When Mg2Pd2Pt3 in C2/m, no. 12 is calculated with DFT (r2SCAN) (remark: metallic, and in good metals electrons carry most of the heat), the bulk/shear modulus ratio is 2.72, the longitudinal wave velocity is 4.33 km s⁻¹, the transverse sound velocity is 2.15 km s⁻¹, the average sound velocity is 2.41 km s⁻¹, the Debye temperature (ΘD) is 289 K and the glass limit of κ_lat is 0.78 W m-1 K-1.